Simulation summary

Crystal	Space group	System	Method	Remark	Result
GeS monolayer on an In (101) electrode	-	-	r2SCAN+rVV10	-	unrelaxed work of separation 0.490 J/m²; spacing 3.059 Å; work function of the contact 3.949 eV; change of vacuum level on adding the sheet 0.187 eV
La2O2(O2)	C2/m	(201) face, top layer O, then La, from the bulk band edges	r²SCAN	-	surface electron affinity 1.0 eV
Na2NbBr6	R-3	-	r2SCAN+rVV10	-	energy above hull 50 meV/atom; cohesive energy 3.33 eV/atom; density 3.90 g/cm³
Fr2AgIrF6	Fm-3m	-	r2SCAN + spin-orbit coupling	-	r2SCAN gap with the coupling 1.62 eV
a-Si-Mg-Ta-O (cation ratio Si:Mg:Ta = 48:39:13)	-	-	a learned potential	-	density 3.393 g/cm³; number density 74.528 atoms/nm³; mean coordination of the cations 4.498
InGa2AlAs4	I-4	-	PET-OMat-S+D3(BJ) (machine-learned potential)	without LO-TO splitting	top optical phonon 341 cm⁻¹
C6H4Ag2N4	P21/c	-	r2SCAN+rVV10	-	exfoliation energy 22.6 meV/Å²; exfoliation energy 79 meV/atom; layer ionisation energy 5.19 eV; layer electron affinity 1.55 eV; layer thickness between outermost nuclei 1.86 Å
Li2VO2F	C2/m	-	r²SCAN	-	mean spins with what they induce (V) 1.83 μB